DFT results

| Crystal | Space group | Functional | Result |
|---|---|---|---|
| BaMg2(PO4)2 | P-3, #147 | DFT (r2SCAN) | elastic stiffness C15 -3.6 GPa |
| Zr3TiC2Se2 | P3m1 | DFT (r2SCAN) | elastic stiffness C11 290 GPa; elastic stiffness C12 86.2 GPa; elastic stiffness C13 95.3 GPa; elastic stiffness C33 313 GPa; elastic stiffness C44 129 GPa; elastic stiffness C14 5.2 GPa |
| MnCoP2 | Pmc2_1, #26 | DFT (r2SCAN) | elastic stiffness C44 153 GPa; elastic stiffness C55 143 GPa; elastic stiffness C66 126 GPa |
| Hf7SiO16 | P-1 | DFT (r2SCAN) | elastic stiffness C24 -37.0 GPa; elastic stiffness C25 14.7 GPa; elastic stiffness C26 0.0 GPa; elastic stiffness C34 -16.6 GPa; elastic stiffness C35 8.5 GPa; elastic stiffness C36 11.5 GPa |
| Sc4Zn3In | R-3m, #166 | DFT (r2SCAN) | elastic stiffness C11 158 GPa; elastic stiffness C12 51.2 GPa; elastic stiffness C13 31.0 GPa; elastic stiffness C33 173 GPa; elastic stiffness C44 39.5 GPa; elastic stiffness C14 -23.5 GPa |
| SrFe2(PO4)2 | P2_1/c, #14 | r2SCAN+U | elastic stiffness C11 147 GPa; elastic stiffness C12 43.0 GPa; elastic stiffness C13 59.5 GPa; elastic stiffness C22 140 GPa; elastic stiffness C23 48.8 GPa; elastic stiffness C33 158 GPa |
| C3H4ON2S | P-1, #2 | r2SCAN+rVV10 | elastic stiffness C44 18.3 GPa; elastic stiffness C55 15.5 GPa; elastic stiffness C66 7.9 GPa; elastic stiffness C14 -2.5 GPa; elastic stiffness C15 6.4 GPa; elastic stiffness C16 0.7 GPa |
| AgGaTeSe | Cc, #9 | r2SCAN+rVV10 | elastic stiffness C44 23.4 GPa; elastic stiffness C55 22.2 GPa; elastic stiffness C66 12.5 GPa; elastic stiffness C15 -2.3 GPa; elastic stiffness C25 2.9 GPa; elastic stiffness C35 -0.1 GPa |
| silver chromium disulfide | R-3m, #166 | DFT (r2SCAN) | elastic stiffness C11 111 GPa; elastic stiffness C12 34.5 GPa; elastic stiffness C13 51.4 GPa; elastic stiffness C33 258 GPa; elastic stiffness C44 5.0 GPa; elastic stiffness C14 1.8 GPa |
| Sr2LaF7 | P3m1, #156 | DFT (r2SCAN) | elastic stiffness C11 141 GPa; elastic stiffness C12 97.6 GPa; elastic stiffness C13 49.2 GPa; elastic stiffness C33 133 GPa; elastic stiffness C44 35.9 GPa; elastic stiffness C14 -9.2 GPa |
| CaMg4Ir | Pmma, #51 | DFT (r2SCAN) | elastic stiffness C11 61.8 GPa; elastic stiffness C12 34.7 GPa; elastic stiffness C13 30.8 GPa; elastic stiffness C22 81.2 GPa; elastic stiffness C23 31.1 GPa; elastic stiffness C33 71.2 GPa |
| CaY2Ag3In3 | Amm2, #38 | DFT (r2SCAN) | elastic stiffness C11 65.1 GPa; elastic stiffness C12 65.7 GPa; elastic stiffness C13 60.8 GPa; elastic stiffness C22 110 GPa; elastic stiffness C23 39.6 GPa; elastic stiffness C33 113 GPa |